- Ag2CdSnSe2S2 [C2]: r²SCAN+rVV10 isochoric heat capacity (50 K) 85.6 J/(mol K), isochoric heat capacity (100 K) 136.8 J/(mol K), isochoric heat capacity (200 K) 176.8 J/(mol K), isochoric heat capacity (298 K) 188.8 J/(mol K), isochoric heat capacity (600 K) 196.8 J/(mol K), isochoric heat capacity (1000 K) 198.4 J/(mol K)
- Gd2SiO5 [P21/c]: r²SCAN isochoric heat capacity (50 K) 27.2 J/(mol K), isochoric heat capacity (100 K) 66.4 J/(mol K), isochoric heat capacity (200 K) 118.4 J/(mol K), isochoric heat capacity (298 K) 146.4 J/(mol K), isochoric heat capacity (600 K) 180.8 J/(mol K), isochoric heat capacity (1000 K) 192.0 J/(mol K)
- Sc2Ru5GeSi2 [#127]: r²SCAN energy above hull 13 meV/atom, cohesive energy 6.00 eV/atom, states at Fermi level 0.43 per eV per atom, unenhanced Sommerfeld coefficient 10.0 mJ/(mol K²), density 8.15 g/cm³
- FeAuO4 [#109]: r²SCAN+U isochoric heat capacity (50 K) 13.8 J/(mol K), isochoric heat capacity (100 K) 43.8 J/(mol K), isochoric heat capacity (200 K) 87.0 J/(mol K), isochoric heat capacity (298 K) 111.6 J/(mol K), isochoric heat capacity (600 K) 138.0 J/(mol K), isochoric heat capacity (1000 K) 145.2 J/(mol K)
- Y12Ni5Bi [#71]: r²SCAN energy above hull 1 meV/atom, cohesive energy 4.53 eV/atom, states at Fermi level 0.84 per eV per atom, unenhanced Sommerfeld coefficient 35.8 mJ/(mol K²), density 5.73 g/cm³, formation energy with spin-orbit coupling -0.354 eV/atom
- YPd3Ge2 [P63/mmc]: r²SCAN energy above hull 60 meV/atom, cohesive energy 4.78 eV/atom, states at Fermi level 0.42 per eV per atom, unenhanced Sommerfeld coefficient 5.94 mJ/(mol K²), density 8.78 g/cm³
- stannite-type Cu2HgSiTe4: PET-OMAD-S (machine-learned potential) lowest optical phonon at the zone centre (negative if imaginary) 31.27 cm⁻¹, mean linear thermal expansion coefficient at 300 K 7.096 10⁻⁶/K, mean Grüneisen parameter at 300 K 0.796, heat capacity at constant pressure at 300 K 191.36 J/(mol K), entropy at 298.15 K 342.88 J/(mol K)
- VMo4Rh5 [Pmmm]: r²SCAN energy above hull 24 meV/atom, cohesive energy 5.66 eV/atom, states at Fermi level 0.61 per eV per atom, unenhanced Sommerfeld coefficient 14.4 mJ/(mol K²), density 11.04 g/cm³
- AgGa4Se7 [#31]: r²SCAN+rVV10 energy above hull 101 meV/atom, cohesive energy 3.36 eV/atom, states at Fermi level 0.06 per eV per atom, unenhanced Sommerfeld coefficient 1.8 mJ/(mol K²), density 4.88 g/cm³
- Hf2Pd2Au [#63]: r²SCAN energy above hull 33 meV/atom, cohesive energy 5.59 eV/atom, states at Fermi level 0.50 per eV per atom, unenhanced Sommerfeld coefficient 5.95 mJ/(mol K²), density 14.24 g/cm³, formation energy with spin-orbit coupling -0.742 eV/atom
- KY3F10 [Fm-3m]: r²SCAN vibrational entropy (50 K) 24 J/(mol K), vibrational entropy (100 K) 94 J/(mol K), vibrational entropy (200 K) 238 J/(mol K), vibrational entropy (298 K) 351 J/(mol K), vibrational entropy (600 K) 578 J/(mol K), vibrational entropy (1000 K) 752 J/(mol K)
- Ta2NbGa2 [#127]: PBEsol+DMFT electronic heat capacity coefficient γ 4.350 mJ/(mol K²)